Simulation summary

Cd₂Zn₃S₂Se₃ in Cm by PBEsol => unit cell volume 466.3 Å³, number of atoms in the cell 20
Ni₄SiTi₃ in Pm by PBEsol => unit cell volume (Z = 1) 100.4 Å³
CaAgO₂ in C2/m by HSEsol => unit-cell volume 209.0 Å³, number of formula units Z 4
Ti₂Pd₃ in Cmcm by r²SCAN => conventional cell volume 308.2 Å³, number of formula units Z 4
Zn₂AlO₂N in Cmc2₁ by r²SCAN => volume of the unit cell (24 atoms) 270.5 Å³
AgGaSnO₄ in I4̄ by r²SCAN => unit cell volume 228.2 Å³, number of atoms in the cell 14
SnCSi in Imm2 by r2SCAN+SOC => cell volume V 205.5 Å³, number of atoms in the cell 12
O₂ClF in Cc by PBEsol+D3 => conventional cell volume (16 atoms) 228.3 Å³, volume per atom 14.27 Å³
AsI3 in R-3 by PBE (remark: it relaxed far from the starting structure) => cell volume V (hexagonal axes) 1059 Å³, number of formula units Z 6
GdIn₁₇SnSe₈S₉ in P3m1 by r2SCAN+rVV10 => unit cell volume 1122 Å³, number of formula units Z 1
Ir₄ZnAlB₄ in C2/m by PET-OMat-S (machine-learned potential) (remark: doubtful: it relaxed to a cell whose proportions differ from the given one's by over 8%) => unit cell volume 226.8 Å³, number of formula units Z 2, volume per atom 11.34 Å³
Cs₂KRbAu₂P₂ in Pm by r²SCAN => volume of the conventional unit cell 260.8 Å³, number of formula units Z 1
Y₂InPb₅ in I4/mmm by r2SCAN+SOC => cell volume V (Z = 2) 446.8 Å³
BSi2As in I-42d by PET-OMAD-S (machine-learned potential) => volume of the unit cell 257.3 Å³, number of atoms in the cell 16, volume per atom 16.08 Å³
As₂Se₃ in R3̄m by r2SCAN+D4 => conventional cell volume (hexagonal axes) 348.2 Å³, number of formula units Z 3
Zn₂SnTe₄ in P4̄2m by r²SCAN => volume of the conventional unit cell (Z = 1) 225.5 Å³, volume per atom 32.22 Å³
InPN₂ in P3m1 by SevenNet-0 (machine-learned potential) => unit cell volume (Z = 1) 59.09 Å³
MgAl₇ in P6̄m2 by PBE => unit cell volume 137.9 Å³, number of atoms in the cell 8
BaAuSnBi in Cmcm by r²SCAN => unit cell volume 499.4 Å³, number of formula units Z 4
GaAlP₂ in P4̄m2 by GFN1-xTB (tight binding) => volume of the unit cell 87.66 Å³, number of formula units Z 1
BiNbO₄ in P4̄m2 by PBEsol => unit cell volume 73.62 Å³, number of atoms in the cell 6
CuSiO3 in P4/m by r2SCAN+U+rVV10 => volume of the conventional unit cell 281.2 Å³, number of atoms in the cell 20
Cd₂Ag₃ in Immm by PBEsol => cell volume 177.9 Å³, number of atoms in the cell 10
K₂TiF₆ in P3̄m1 by LDA => conventional cell volume 118.4 Å³, number of atoms in the cell 9
BaCaZr₂O₆ in P4/mmm by rigid-ion Morse (force field) => conventional cell volume 143.9 Å³, number of atoms in the cell 10, volume per atom 14.39 Å³
AuInSn₄ in I4̄m2 by BEEF-vdW => volume of the conventional unit cell 334.6 Å³, number of formula units Z 2
KNb₂Se₄ in Pmm2 by r²SCAN => volume of the unit cell 361.3 Å³, number of atoms in the cell 14
Mo2SiGe3 in Amm2 by HSE06 => conventional cell volume 173.2 Å³, number of formula units Z 2
ErCo₄B₄ in P4₂/nmc by r²SCAN => unit-cell volume (Z = 2) 170.6 Å³
SrPbTi₂S₆ in P4/mmm by PET-OMat-S (machine-learned potential) => conventional cell volume (Z = 1) 218.2 Å³
V2Cr3 in I4/mmm by HSE06 => unit cell volume 117.5 Å³, number of atoms in the cell 10, volume per atom 11.75 Å³
Pt6Cu3NiAl6 in I4mm by EAM (force field) (remark: doubtful: it relaxed to a cell whose proportions differ from the given one's by over 8%) => unit cell volume 457.5 Å³, number of atoms in the cell 32